We ran DFT (r2SCAN) on Au1 Si2 Ti1 (No. 63) and found that its plasma energy ħω_p is 3.63 eV, its √⟨v_F²⟩ is 4.15 ×10⁵ m/s, its λ × ρ$_{0}$ is 18.8 ×10⁻¹⁶ Ω m², its smallest principal plasma frequency is 2.97 eV, its Drude plasma energy (maximum over directions) is 4.06 eV and its ρλ along the most favorable axis is 16.0 ×10⁻¹⁶ Ω m².